Simulation summary

r²SCAN gives the zirconium carbide Zr₄C₃ (No. 166) a unit cell volume (hexagonal axes) of 314.3 Å³ and a number of formula units Z of 3. WC gives Zr3Ti5Si8 (Pm) a unit cell volume of 252.0 Å³, a number of formula units Z of 1 and a volume per atom of 15.75 Å³. HSE06+D3(BJ) gives BiSCl (P3m1) a unit cell volume of 80.55 Å³ and a number of atoms in the cell of 3. GGA-PBEsol gives the scandium barium copper oxide ScBa₂Cu₃O₇ (No. 47) a unit cell volume of 164.2 Å³ and a number of formula units Z of 1.